Simulation summary

[DFT-r2SCAN] tetragonal ScAgS2 [P-421m, no. 113]: unit cell volume (8 atoms) = 155.0 Å³
[PET-OMAD-S (machine-learned potential)] cubic Rb3As (trirubidium arsenide) [Fm-3m, no. 225]: cell volume V = 590.8 Å³, number of atoms in the cell = 16